Calculated properties

Formula  Symmetry  Theory  Result
SrAg2SiSe2S2  C2, #5  r2SCAN meta-GGA  magnitude of the S quadrupole coupling constant 16.0 MHz; frequency of the uppermost S NQR line 8.62 MHz
Ni8In2Sb  C2/m  r2SCAN meta-GGA  magnitude of the Sb quadrupole coupling constant 65.0 MHz; frequency of the uppermost Sb NQR line 18.9 MHz
Pt9InSb2  P4/mmm, #123  r2SCAN meta-GGA  magnitude of the Sb quadrupole coupling constant 12.6 MHz; frequency of the uppermost Sb NQR line 3.79 MHz
BaCa2Bi2O7  I4/mmm  r2SCAN meta-GGA  magnitude of the Ca quadrupole coupling constant 3.68 MHz; frequency of the uppermost Ca NQR line 0.789 MHz; Bi-site Vzz -11.6 ×10²¹ V/m²; EFG asymmetry parameter η at the Bi site 0.00; magnitude of the Bi quadrupole coupling constant 118 MHz; frequency of the uppermost Bi NQR line 19.7 MHz
U3Ni3Sb4  I-43d, #220  r2SCAN meta-GGA  magnitude of the Sb quadrupole coupling constant 179 MHz; frequency of the uppermost Sb NQR line 53.6 MHz
Cs2HgBe2I6  P-1, #2  r2SCAN+rVV10  magnitude of the Be quadrupole coupling constant 0.338 MHz; frequency of the uppermost Be NQR line 0.186 MHz
KGaThBr6  P-31c, #163  r2SCAN+rVV10  magnitude of the Ga quadrupole coupling constant 1.90 MHz; frequency of the uppermost Ga NQR line 0.950 MHz; Th-site Vzz 4.33 ×10²¹ V/m²; EFG asymmetry parameter η at the Th site 0.00; magnitude of the Th quadrupole coupling constant 326 MHz; frequency of the uppermost Th NQR line 97.7 MHz
Cs6Au3ICl2  C2/m, #12  r2SCAN+rVV10  magnitude of the Cl quadrupole coupling constant 0.531 MHz; frequency of the uppermost Cl NQR line 0.276 MHz
Gd2InGe2  P4/mbm, #127  r2SCAN meta-GGA  magnitude of the In quadrupole coupling constant 158 MHz; frequency of the uppermost In NQR line 26.3 MHz; Ge-site Vzz -11.7 ×10²¹ V/m²; EFG asymmetry parameter η at the Ge site 0.12; magnitude of the Ge quadrupole coupling constant 55.4 MHz; frequency of the uppermost Ge NQR line 9.23 MHz
TiCrPd6  P4/mmm  r2SCAN meta-GGA  magnitude of the Cr quadrupole coupling constant 4.86 MHz; frequency of the uppermost Cr NQR line 2.43 MHz
Sr2Cu2Ga  Immm, #71  r2SCAN meta-GGA  magnitude of the Cu quadrupole coupling constant 29.8 MHz; frequency of the uppermost Cu NQR line 14.9 MHz; Ga-site Vzz 3.67 ×10²¹ V/m²; EFG asymmetry parameter η at the Ga site 0.49; magnitude of the Ga quadrupole coupling constant 15.2 MHz; frequency of the uppermost Ga NQR line 7.88 MHz
Sr3GaSb  C2/m, #12  r2SCAN+rVV10  magnitude of the Sb quadrupole coupling constant 91.7 MHz; frequency of the uppermost Sb NQR line 26.7 MHz
Ti6OS2  C2/m, #12  r2SCAN meta-GGA  magnitude of the S quadrupole coupling constant 3.94 MHz; frequency of the uppermost S NQR line 1.98 MHz
GdCrI6  C2, #5  r2SCAN+U+rVV10  magnitude of the Cr quadrupole coupling constant 2.05 MHz; frequency of the uppermost Cr NQR line 1.05 MHz
Cs3Rb4NaI8  R-3m, #166  r2SCAN+rVV10  magnitude of the Na quadrupole coupling constant 0.181 MHz; frequency of the uppermost Na NQR line 0.090 MHz
Mg2Pd5In  Pbam  r2SCAN meta-GGA  magnitude of the In quadrupole coupling constant 102 MHz; frequency of the uppermost In NQR line 15.8 MHz
Li(NH3)BH4  Pnma, #62  r2SCAN+rVV10  magnitude of the B quadrupole coupling constant 0.174 MHz; frequency of the uppermost B NQR line 0.092 MHz; N-site Vzz -7.38 ×10²¹ V/m²; EFG asymmetry parameter η at the N site 0.02; magnitude of the N quadrupole coupling constant 3.65 MHz; frequency of the uppermost N NQR line 2.75 MHz
Zr2TaCu6  P6/mmm, #191  r2SCAN meta-GGA  magnitude of the Ta quadrupole coupling constant 277 MHz; frequency of the uppermost Ta NQR line 59.4 MHz; Cu-site Vzz 4.82 ×10²¹ V/m²; EFG asymmetry parameter η at the Cu site 0.16; magnitude of the Cu quadrupole coupling constant 25.6 MHz; frequency of the uppermost Cu NQR line 12.9 MHz
LaBN  Cmcm, #63  r2SCAN meta-GGA  magnitude of the B quadrupole coupling constant 1.43 MHz; frequency of the uppermost B NQR line 0.720 MHz; N-site Vzz 1.13 ×10²¹ V/m²; EFG asymmetry parameter η at the N site 0.63; magnitude of the N quadrupole coupling constant 0.559 MHz; frequency of the uppermost N NQR line 0.508 MHz
Mn2O2Se  I4/mmm, #139  r2SCAN meta-GGA  magnitude of the O quadrupole coupling constant 2.86 MHz; frequency of the uppermost O NQR line 0.858 MHz; Se-site Vzz -34.2 ×10²¹ V/m²; EFG asymmetry parameter η at the Se site 0.02
SrAg4As2  R-3m, #166  r2SCAN meta-GGA  magnitude of the As quadrupole coupling constant 15.8 MHz; frequency of the uppermost As NQR line 7.88 MHz
Mg2ZnGa  P4/mmm, #123  r2SCAN meta-GGA  magnitude of the Zn quadrupole coupling constant 1.78 MHz; frequency of the uppermost Zn NQR line 0.535 MHz; Ga-site Vzz -1.11 ×10²¹ V/m²; EFG asymmetry parameter η at the Ga site 0.00; magnitude of the Ga quadrupole coupling constant 4.61 MHz; frequency of the uppermost Ga NQR line 2.30 MHz
Ti4MoN4  I4/m, #87  r2SCAN meta-GGA  magnitude of the Mo quadrupole coupling constant 0.909 MHz; frequency of the uppermost Mo NQR line 0.273 MHz; N-site Vzz 0.29 ×10²¹ V/m²; EFG asymmetry parameter η at the N site 0.78; magnitude of the N quadrupole coupling constant 0.143 MHz; frequency of the uppermost N NQR line 0.135 MHz
YPdGa2Al  I-4m2, #119  r2SCAN meta-GGA  magnitude of the Al quadrupole coupling constant 0.972 MHz; frequency of the uppermost Al NQR line 0.292 MHz
CrGeMoO6  P42nm  r2SCAN+U  magnitude of the Ge quadrupole coupling constant 11.6 MHz; frequency of the uppermost Ge NQR line 1.92 MHz; Mo-site Vzz 10.8 ×10²¹ V/m²; EFG asymmetry parameter η at the Mo site 0.55; magnitude of the Mo quadrupole coupling constant 5.73 MHz; frequency of the uppermost Mo NQR line 1.63 MHz
Li2YAsO  P4/mmm, #123  r2SCAN meta-GGA  magnitude of the O quadrupole coupling constant 1.16 MHz; frequency of the uppermost O NQR line 0.349 MHz
Ra2AcNbO6  C2/m, #12  r2SCAN meta-GGA  magnitude of the Nb quadrupole coupling constant 4.60 MHz; frequency of the uppermost Nb NQR line 0.722 MHz
CsEuZnSe3  Cmcm, #63  r2SCAN+rVV10  magnitude of the Zn quadrupole coupling constant 11.0 MHz; frequency of the uppermost Zn NQR line 3.30 MHz
K3NbO(HF2)F5  C2/c  r2SCAN meta-GGA  magnitude of the O quadrupole coupling constant 3.37 MHz; frequency of the uppermost O NQR line 1.01 MHz; H-site Vzz 0.79 ×10²¹ V/m²; EFG asymmetry parameter η at the H site 0.32; magnitude of the H quadrupole coupling constant 0.055 MHz; frequency of the uppermost H NQR line 0.045 MHz
LaNi2Ga  Pmma, #51  r2SCAN meta-GGA  magnitude of the Ga quadrupole coupling constant 19.4 MHz; frequency of the uppermost Ga NQR line 9.96 MHz
LaRu3Si2  P6/mmm  r2SCAN meta-GGA  magnitude of the Ru quadrupole coupling constant 83.3 MHz; frequency of the uppermost Ru NQR line 22.7 MHz; Si-site Vzz -0.05 ×10²¹ V/m²; EFG asymmetry parameter η at the Si site 0.00
RhPdZnGa  P4mm, #99  r2SCAN meta-GGA  magnitude of the Zn quadrupole coupling constant 2.95 MHz; frequency of the uppermost Zn NQR line 0.884 MHz; Ga-site Vzz 0.11 ×10²¹ V/m²; EFG asymmetry parameter η at the Ga site 0.00; magnitude of the Ga quadrupole coupling constant 0.456 MHz; frequency of the uppermost Ga NQR line 0.228 MHz